First-principles data

Q: What does PBEsol give for RbMoO3Cl (P21/m, monoclinic) (remark: doubtful: it relaxed to a cell whose proportions differ from the given one's by over 8%)?
A: The unit cell volume is 271.6 Å³ and the number of formula units Z is 2.

Task: estimate the r2SCAN result for Hf2MoPd (P4/mmm, tetragonal).
Answer: unit cell volume (Z = 1) 72.24 Å³ and volume per atom 18.06 Å³

Q: What does r2SCAN give for Tl2Au2P2Se6 (C2/m, monoclinic)?
A: The unit cell volume (Z = 2) is 652.3 Å³ and the volume per atom is 27.18 Å³.

Q: What does r2SCAN give for CdHg4Se2Te3 (I-4m2, tetragonal)?
A: The unit cell volume is 660.7 Å³ and the number of formula units Z is 2.

Task: estimate the r2SCAN result for Mn2FeAsO6 (P21/c, monoclinic).
Answer: unit cell volume (Z = 2) 197.8 Å³

Task: estimate the HSE06+D3 result for TlYSe2 (I4/mcm, tetragonal).
Answer: unit cell volume 437.8 Å³ and number of formula units Z 4

Task: estimate the CHGNet 0.3.0 (machine-learned potential) result for body-centered cubic Ni.
Answer: unit cell volume (2 atoms) 21.61 Å³

Task: estimate the HSE06 result for Ti3WZn2 (P4/mmm, tetragonal).
Answer: unit cell volume 94.56 Å³ and number of formula units Z 1

Q: What does r2SCAN+U give for Cs3Tl2PuO6 (C2/m)?
A: The unit cell volume (Z = 2) is 532.3 Å³ and the volume per atom is 22.18 Å³.

Task: estimate the r2SCAN+rVV10 result for MgSb (Pbca).
Answer: unit cell volume 451.8 Å³ and number of formula units Z 8

Task: estimate the r2SCAN result for Li3PuO4 (I4/mmm).
Answer: unit cell volume (16 atoms) 164.6 Å³

Task: estimate the WC result for BaRhCoSb2 (I-4m2, tetragonal).
Answer: unit cell volume 229.9 Å³, number of formula units Z 2 and volume per atom 22.99 Å³

Task: estimate the MACE-MPA-0 (machine-learned potential) result for NbCoP (Pnma, orthorhombic).
Answer: unit cell volume 154.0 Å³ and number of atoms in the cell 12

Task: estimate the r2SCAN+D4 result for MgAl2Se4 (I-42m).
Answer: unit cell volume 347.5 Å³, number of atoms in the cell 14 and volume per atom 24.82 Å³

Q: What does mBEEF give for ScPdCuZn (F-43m, cubic)?
A: The unit cell volume (16 atoms) is 245.7 Å³ and the volume per atom is 15.36 Å³.

Q: What does PET-MAD-S 1.6 (machine-learned potential) give for YAlWO6 (P312, trigonal)?
A: The unit cell volume (9 atoms) is 105.6 Å³.